First-principles data

crystal, symmetry, method, remark, result, lab value
Na₂Nb₄O₁₉Se₄, P1̄, r2SCAN meta-GGA, -, E_above_hull 0.0 meV atom⁻¹; cohesive energy of the solid 5.17 eV atom⁻¹; D_calc 4.11 g cm⁻³, -
Mo₄BiCs₅O₁₆, C2/c, r2SCAN meta-GGA, -, E_above_hull 0.0 meV atom⁻¹; cohesive energy of the solid 5.03 eV atom⁻¹; D_calc 4.78 g cm⁻³; SOC-corrected formation energy -2.173 eV atom⁻¹, -
Rb3Nb2AsSe11, Cc, r2SCAN+rVV10, -, E_above_hull 0.0 meV atom⁻¹; cohesive energy of the solid 3.74 eV atom⁻¹; D_calc 4.66 g cm⁻³, -
CuAgF₆, R3̄, r2SCAN meta-GGA, -, E_above_hull 1 meV atom⁻¹; cohesive energy of the solid 2.92 eV atom⁻¹; D_calc 4.75 g cm⁻³, -
C14H12BrNO4, C2, r2SCAN+rVV10, -, E_above_hull 221 meV atom⁻¹; cohesive energy of the solid 5.09 eV atom⁻¹; D_calc 1.72 g cm⁻³, -
CsRbNpF6, P-31c, r2SCAN+U, -, E_above_hull 51 meV atom⁻¹; D_calc 4.22 g cm⁻³, -
type-d potassium trifluorocuprate(II), -, r2SCAN+U, -, E_above_hull 0.0 meV atom⁻¹; D_calc 3.98 g cm⁻³, -
ZrMnS₄, P2/m, r2SCAN+rVV10, -, E_above_hull 106 meV atom⁻¹; cohesive energy of the solid 4.85 eV atom⁻¹; D_calc 3.72 g cm⁻³, -
MgLiRbO₂, C2/m, r2SCAN meta-GGA, -, E_above_hull 3 meV atom⁻¹; cohesive energy of the solid 4.04 eV atom⁻¹; D_calc 3.56 g cm⁻³, -
C₆H₁₈F₄GeP₂, P2₁/c, r2SCAN+rVV10, -, E_above_hull 0.0 meV atom⁻¹; cohesive energy of the solid 3.95 eV atom⁻¹; D_calc 1.76 g cm⁻³, -
NdLa₂Tl₃Te₆, C2/m, r2SCAN+rVV10, 4f levels left out, E_above_hull 0.0 meV atom⁻¹; D_calc 6.76 g cm⁻³; SOC-corrected formation energy -1.262 eV atom⁻¹, -
LiSbAt₄, C2/m, r2SCAN+rVV10, -, E_above_hull 7 meV atom⁻¹; D_calc 6.92 g cm⁻³; SOC-corrected formation energy -0.438 eV atom⁻¹, -
TiPu₃Rb₂O₁₂, R3̄m, r2SCAN meta-GGA, -, E_above_hull 114 meV atom⁻¹; cohesive energy of the solid 5.42 eV atom⁻¹; D_calc 6.21 g cm⁻³; SOC-corrected formation energy -2.725 eV atom⁻¹, -
MnAg₂RbBr₈, P1̄, r2SCAN+U+rVV10, -, E_above_hull 44 meV atom⁻¹; D_calc 4.67 g cm⁻³, -
ScCeK₂S₄, P2/m, r2SCAN+rVV10, -, E_above_hull 35 meV atom⁻¹; cohesive energy of the solid 4.90 eV atom⁻¹; D_calc 3.20 g cm⁻³, -
BaLaScO4, I4mm, r2SCAN meta-GGA, -, E_above_hull 47 meV atom⁻¹; cohesive energy of the solid 6.56 eV atom⁻¹; D_calc 5.96 g cm⁻³, -
(H3O)CF3SO3, P21/c, r2SCAN+rVV10, -, E_above_hull 108 meV atom⁻¹; cohesive energy of the solid 4.02 eV atom⁻¹; D_calc 2.18 g cm⁻³, -
OsAg₃Na₂O₆, C2/m, r2SCAN meta-GGA, -, E_above_hull 10 meV atom⁻¹; cohesive energy of the solid 3.97 eV atom⁻¹; D_calc 6.44 g cm⁻³; SOC-corrected formation energy -0.973 eV atom⁻¹, -
SrFeIO6, P312, r2SCAN meta-GGA, -, E_above_hull 0.0 meV atom⁻¹; cohesive energy of the solid 4.23 eV atom⁻¹; D_calc 4.85 g cm⁻³; SOC-corrected formation energy -1.474 eV atom⁻¹, -
SnHgRa₂, Fm3̄m, r2SCAN meta-GGA, -, E_above_hull 0.0 meV atom⁻¹; cohesive energy of the solid 2.30 eV atom⁻¹; D_calc 7.84 g cm⁻³; SOC-corrected formation energy -0.646 eV atom⁻¹, -
Mo₂WCl₁₂, P3̄1m, r2SCAN+U+rVV10, -, E_above_hull 0.0 meV atom⁻¹; D_calc 3.56 g cm⁻³, -
K3Ce3HfS8, R-3m, r2SCAN+rVV10, -, E_above_hull 23 meV atom⁻¹; cohesive energy of the solid 5.20 eV atom⁻¹; D_calc 3.77 g cm⁻³; SOC-corrected formation energy -2.066 eV atom⁻¹, -
PaCoI₆, P3̄1m, r2SCAN+U+rVV10, -, E_above_hull 0.0 meV atom⁻¹; D_calc 5.69 g cm⁻³; SOC-corrected formation energy -0.831 eV atom⁻¹, -
Cs4Rb3NaCl8, R-3m, r2SCAN+rVV10, -, E_above_hull 53 meV atom⁻¹; cohesive energy of the solid 3.32 eV atom⁻¹; D_calc 3.12 g cm⁻³, -
KHF₂ (potassium acid fluoride), R3̄m, r2SCAN meta-GGA, -, E_above_hull 20 meV atom⁻¹; cohesive energy of the solid 3.64 eV atom⁻¹; D_calc 1.91 g cm⁻³, "KHF2 (α, I4/mcm): density 2.37 g/cm³ (relative density)"
Mn₂Bi₃Sb₃O₁₄, R3̄m, r2SCAN+U, -, E_above_hull 0.0 meV atom⁻¹; D_calc 7.68 g cm⁻³; SOC-corrected formation energy -1.618 eV atom⁻¹, -
SnTi₂Zn₂O₇, Cmc2₁, r2SCAN meta-GGA, -, E_above_hull 112 meV atom⁻¹; cohesive energy of the solid 5.30 eV atom⁻¹; D_calc 4.63 g cm⁻³; SOC-corrected formation energy -2.339 eV atom⁻¹, -
SrZnAsBr, R-3m, r2SCAN+rVV10, -, E_above_hull 44 meV atom⁻¹; cohesive energy of the solid 3.42 eV atom⁻¹; D_calc 4.74 g cm⁻³, -
Al₂BaSe₄, Cccm, r2SCAN+rVV10, -, E_above_hull 0.0 meV atom⁻¹; cohesive energy of the solid 4.45 eV atom⁻¹; D_calc 4.21 g cm⁻³, Al2BaSe4 (P4/nnc): density 4.18 g/cm³ (directly measured density)
ZnGdCsO₃, Cmcm, r2SCAN meta-GGA, -, E_above_hull 22 meV atom⁻¹; cohesive energy of the solid 4.85 eV atom⁻¹; D_calc 6.01 g cm⁻³, -
ULa₂Ba₃N₆, C2/m, r2SCAN meta-GGA, -, E_above_hull 0.0 meV atom⁻¹; cohesive energy of the solid 5.27 eV atom⁻¹; D_calc 7.28 g cm⁻³; SOC-corrected formation energy -1.278 eV atom⁻¹, -
In₂W₃O₁₂ (indium(III) tungstate), Pbcn, r2SCAN meta-GGA, -, E_above_hull 9 meV atom⁻¹; cohesive energy of the solid 5.86 eV atom⁻¹; D_calc 5.07 g cm⁻³; SOC-corrected formation energy -2.159 eV atom⁻¹, -